Crystal & Space group & Functional & Result \\
\hline
NbW$_3$Co$_3$NiGe$_4$ & Pm & r²SCAN+rVV10 & volume of the conventional unit cell 159.5 Å³; number of formula units Z 1 \\
TiTaSe & P4/nmm & r²SCAN+D3(BJ) & volume of the conventional unit cell (6 atoms) 109.3 Å³ \\